* Si2Tc3Y (Cmcm): r²SCAN+rVV10 unit cell volume 395.5 Å³, number of formula units Z 4
* RuO4 (ruthenium tetraoxide) (C2/c): optB86b-vdW cell volume V (20 atoms) 308.8 Å³